{"compound": "Ba2MgO3", "space_group": "Fddd", "method": "diffusion Monte Carlo on cohesion (with LDA's fixed nodes, against r2SCAN)", "correction by diffusion Monte Carlo to the cohesive energy [eV per atom]": -0.13}
{"compound": "Pd2PtAu", "space_group": "R-3m", "method": "r2SCAN+SOC", "spin magnetisation [T]": 0.15}
{"compound": "AgBi3O6", "space_group": "P2/m", "method": "r2SCAN meta-GGA", "remark": "has imaginary modes", "most imaginary phonon frequency [cm-1]": -88, "highest phonon frequency [cm-1]": 596, "highest longitudinal phonon frequency at gamma [cm-1]": 593}
{"compound": "LaHICl", "space_group": "P63mc", "method": "r2SCAN+SOC", "conduction spin splitting [meV]": 6, "conduction spin splitting coefficient α [eV Å]": 0.13}
{"compound": "SiGe3", "space_group": "R3m", "method": "Tersoff (force field)", "lowest optical phonon at the zone centre (negative if imaginary) [cm⁻¹]": 80.04}
{"compound": "NaPb2MoF8", "space_group": "P2/m", "method": "HSE06 hybrid DFT", "calculated band gap [eV]": 3.49}
{"compound": "GdCu6O8Cl", "space_group": "Fm-3m", "method": "r2SCAN+U", "volume [Å³/atom]": 12.3}
{"compound": "In4AlAs5", "space_group": "I-4m2", "method": "r2SCAN meta-GGA", "remark": "without LO-TO splitting", "highest zone-center phonon [cm-1]": 346}
{"compound": "CuScHfS4", "space_group": "Imma", "system": "Nb incorporated on the Hf sublattice (Nb_Hf), at the allowed chemical potentials that minimize its formation energy", "method": "r2SCAN with HSE06 band edges", "formation energy with Fermi level in mid gap [eV]": 0.39}
{"compound": "La2Zr2O5Se2", "space_group": "I4/mmm", "method": "r2SCAN meta-GGA", "mean on site force constant (La) [N/m]": 159, "mean on site force constant (Zr) [N/m]": 357, "mean on site force constant (O) [N/m]": 168, "mean on site force constant (Se) [N/m]": 106}
{"compound": "Ba2HfTe2S2", "space_group": "I4/mmm", "method": "r2SCAN and r2SCAN+rVV10", "highest polar longitudinal frequency [cm-1]": 377}
{"compound": "TiMo4", "space_group": "R-3m", "method": "r2SCAN meta-GGA", "interband ε2 (3 eV)": 22, "interband ε2 (5 eV)": 17}
{"compound": "FeB-type TiSi", "space_group": "Pnma", "system": "neutral Ti vacancy defect (Vac_Ti), in the titanium-rich limit", "method": "r2SCAN meta-GGA", "formation energy [eV]": 3.43}
{"compound": "ZnFeSnO4", "space_group": "Imma", "method": "r2SCAN+U", "shear modulus [GPa]": 35.1, "Young's modulus [GPa]": 98.0, "Poisson ratio": 0.40, "density [g/cm³]": 6.13, "hydrostatic bulk modulus [GPa]": 158, "universal anisotropy index": 15}
{"compound": "SiO2–La2O3–TiO2 glass (67.5 mol% SiO2, 25 mol% La2O3, 7.5 mol% TiO2)", "method": "r2SCAN+rVV10", "remark": "a learned potential made the glass", "harmonic heat capacity (500 K) [J/(g K)]": 0.576, "harmonic heat capacity (600 K) [J/(g K)]": 0.603}
{"compound": "Cu2BrCl3", "space_group": "C2/m", "method": "r2SCAN+U+rVV10", "nearest neighbours (Cu–Cl) [Å]": 2.28, "nearest neighbours (Cu–Br) [Å]": 2.41}
{"compound": "P-3m1 PtSe2(0001) on P-1 Mg2V2O7(001)", "method": "r2SCAN+rVV10", "remark": "this method failed a lab check: work of separation", "work of separation [J/m²]": 0.28}
{"compound": "Sr2Ni(BO3)2", "space_group": "C2/m", "system": "at 300 K", "method": "r2SCAN+U", "lattice thermal conductivity within one 100 nm grain (a) [W/(m K)]": 3.3, "lattice thermal conductivity within one 100 nm grain (b) [W/(m K)]": 3.4, "lattice thermal conductivity within one 100 nm grain (c) [W/(m K)]": 2.7}
{"compound": "FePdAu2", "space_group": "P4/mmm", "method": "r2SCAN meta-GGA", "states at the Fermi level [per eV per atom]": 0.45}
{"compound": "YMoO3", "space_group": "Pnma", "method": "HSE06, on the structure from r2SCAN+U+rVV10, of the electrons alone, at long wavelengths", "birefringence": 0.126, "refractive index": 2.306}
{"compound": "Ir3Ge7", "space_group": "Im-3m", "system": "dilute P solute", "method": "r2SCAN meta-GGA", "remark": "it replaces Ge; with a chemical potential of 0.0 eV for the replaced atom", "heat of solution from its element [eV]": 0.28}
{"compound": "Sc8P4S3", "space_group": "C2/m", "method": "r2SCAN meta-GGA", "shear modulus [GPa]": 65.1, "Young's modulus [GPa]": 159, "Poisson ratio": 0.22, "density [g/cm³]": 3.35, "hydrostatic bulk modulus [GPa]": 94.3, "universal anisotropy index": 0.32}
{"compound": "Cu2InGaS4", "space_group": "I-42m", "method": "HSE06+SOC", "undoped Seebeck coefficient (900 K) [μV/K]": -468}
{"compound": "KWF5", "space_group": "C2/c", "method": "HSE06 hybrid DFT", "sizes of the largest moments within atomic spheres (W) [μB]": 0.89}
{"compound": "Hf2Fe5SiB2", "space_group": "P4/mbm", "method": "r2SCAN meta-GGA", "magnetic moment [μB/atom]": 0.25}
{"compound": "Cs2Pb2STe2", "space_group": "C2/m", "method": "DFT (PBEsol)", "electron effective mass [m_e]": 0.61}
{"compound": "CuMg2GaSe4", "space_group": "I-42m", "method": "QSGW with the vertex", "band gap by QSGW with the vertex [eV]": 2.66, "least direct gap by QSGW with the vertex [eV]": 2.66}
{"compound": "FePd6Ni", "space_group": "P4/mmm", "method": "MACE-MPA-0 (machine-learned potential)", "elastic constant C44 [GPa]": 100.1, "Poisson's ratio (Hill average)": 0.317, "longitudinal speed of sound in a polycrystal [km/s]": 4.926, "transverse speed of sound in a polycrystal [km/s]": 2.549, "elastic Debye temperature [K]": 347.9}
{"compound": "NaPu(HF2)2F2", "space_group": "P2_1/c", "method": "r2SCAN+U", "magnetic moment [μB/atom]": 0.00}
{"compound": "HfTiW4Au2", "space_group": "Pmma", "method": "r2SCAN meta-GGA", "bulk modulus [GPa]": 220}
{"compound": "YFe2I8", "space_group": "C2/m", "method": "r2SCAN+U+rVV10", "field gradient Vzz (Y) [×10²¹ V/m²]": -10.3, "field gradient's asymmetry (Y)": 0.11, "field gradient Vzz (Fe) [×10²¹ V/m²]": 9.49, "field gradient's asymmetry (Fe)": 0.30}
{"compound": "high-pressure clinoenstatite (MgSiO3)", "space_group": "C2/c", "system": "Co on Mg's site, site 4e at 0 0.1 0.25, in the growth that favours it most", "method": "r2SCAN with HSE06 band edges", "formation energy with Fermi level in mid gap [eV]": 0.34}